Calculated properties

B4As3P (space group P-43m) by PBEsol -> average linear thermal expansion coefficient at 300 K 3.694 ppm/K, mean Gruneisen parameter ⟨γ⟩ (300 K) 0.781, constant-pressure heat capacity (Cp) at 300 K 132.72 J/(mol K), third-law entropy at 298.15 K 114.24 J/(mol K), signed birefringence (nε − nω) 0.000
tetragonal Mg₂Ni₂Zn (space group No. 127) by r2SCAN -> energy above the ground-state hull 73 meV/atom, cohesive energy (E_coh) 2.98 eV per atom, electronic density of states at the Fermi level N(EF) 0.63 per eV per atom, band value of the electronic specific heat coefficient 7.40 mJ/(mol K²), density 5.20 g/cc
tetragonal MgPd₂Al₂ (space group No. 127) by r2SCAN -> energy above the ground-state hull 35 meV/atom, cohesive energy (E_coh) 4.16 eV per atom, electronic density of states at the Fermi level N(EF) 0.21 per eV per atom, band value of the electronic specific heat coefficient 2.50 mJ/(mol K²), density 6.15 g/cc
chalcopyrite copper gallium sulfide (CuGaS2) by PET-OMAD-S (machine-learned potential) -> average linear thermal expansion coefficient at 300 K 7.655 ppm/K, mean Gruneisen parameter ⟨γ⟩ (300 K) 0.936, constant-pressure heat capacity (Cp) at 300 K 90.40 J/(mol K), third-law entropy at 298.15 K 119.84 J/(mol K); vs observed: linear thermal expansion coefficient 7.7 10⁻⁶/K, heat capacity 89.2 J/(mol K) (single crystal)
NiAs-type NiBi (space group P63/mmc) by r2SCAN -> molar heat capacity at constant volume at 50 K 22.6 J/(mol K), molar heat capacity at constant volume at 100 K 39.0 J/(mol K), molar heat capacity at constant volume at 200 K 46.6 J/(mol K), molar heat capacity at constant volume at 298 K 48.4 J/(mol K), molar heat capacity at constant volume at 600 K 49.6 J/(mol K), molar heat capacity at constant volume at 1000 K 49.8 J/(mol K)
tetragonal Ag₂HgGeS₄ (space group No. 121) by r2SCAN -> average atomic volume at 300 K 23.30 Å^3/atom, density at 300 K 5.50 g/cc, static-lattice bulk modulus 61 GPa, volumetric elastic modulus at 0 K 60 GPa, volumetric elastic modulus at 300 K 59 GPa, heat capacity at constant pressure (T = 300 K) 184.8 J/(mol K); vs observed: Ag2HgGeS4 (orthorhombic): density 5.629 g/cm³ (X-ray density)
tetragonal MgHf₉Ga₂Sb₄ (space group No. 121), element: Sb by r2SCAN+rVV10, harmonic -> ω_upper/ω_lower of the lowest phonon gap (r2SCAN, 1 if none) 1.08, DFT-r2SCAN zero point energy 25.9 meV/atom, entropy of lattice vibrations at 298 K at the r2SCAN level 608 J/(mol K), centroid of the Sb-projected phonon DOS calculated with r2SCAN 141 1/cm, average force constant of the Sb atoms from the r2SCAN meta-GGA 166 N/m, RMS displacement of Sb along one axis at 0 K (r2SCAN) 0.0351 angstrom
monoclinic PmTbIn₂Te₄ (space group No. 10) by r2SCAN+rVV10 (remark: 4f levels left out) -> energy above the ground-state hull 28 meV/atom, electronic density of states at the Fermi level N(EF) 0.03 per eV per atom, band value of the electronic specific heat coefficient 0.48 mJ/(mol K²), density 6.40 g/cc, formation energy per atom including spin-orbit coupling -1.134 eV per atom
orthorhombic La₁₁Mg₉Ag₄ (space group No. 65) by r2SCAN -> energy above the ground-state hull 12 meV/atom, cohesive energy (E_coh) 3.10 eV per atom, electronic density of states at the Fermi level N(EF) 0.91 per eV per atom, band value of the electronic specific heat coefficient 51.6 mJ/(mol K²), density 5.07 g/cc
tetragonal Mg₄IrCu (space group No. 97) by r2SCAN -> energy above the ground-state hull 0.0 meV/atom, cohesive energy (E_coh) 3.26 eV per atom, electronic density of states at the Fermi level N(EF) 0.18 per eV per atom, band value of the electronic specific heat coefficient 2.58 mJ/(mol K²), density 5.44 g/cc, formation energy per atom including spin-orbit coupling -0.277 eV per atom
tetragonal RbYS₄ (space group No. 125) by r2SCAN -> entropy of lattice vibrations at 50 K 21.0 J/(mol K), entropy of lattice vibrations at 100 K 64.8 J/(mol K), entropy of lattice vibrations at 200 K 139.2 J/(mol K), entropy of lattice vibrations at 298 K 191.4 J/(mol K), entropy of lattice vibrations at 600 K 291.0 J/(mol K), entropy of lattice vibrations at 1000 K 366.6 J/(mol K)
tetragonal Hf₂Pt₂Au (space group No. 127) by r2SCAN -> energy above the ground-state hull 100 meV/atom, cohesive energy (E_coh) 6.48 eV per atom, electronic density of states at the Fermi level N(EF) 0.54 per eV per atom, band value of the electronic specific heat coefficient 6.40 mJ/(mol K²), density 16.95 g/cc, formation energy per atom including spin-orbit coupling -0.974 eV per atom